Calculated properties

WTi2S2Te4 [#156] | r2SCAN+D3(BJ) | unit cell volume (Z = 1): 218.7 Å³
BiBO3 [R-3c] | r2SCAN meta-GGA | unit cell volume (hexagonal axes, Z = 6): 391.2 Å³
Mn2MoO6 [#136] | r2SCAN+U | unit cell volume: 186.1 Å³ | number of atoms in the cell: 18
La2Bi3Te3I9 [Cm] | r2SCAN meta-GGA | conventional cell volume: 1496 Å³ | number of formula units Z: 2 | volume per atom: 43.99 Å³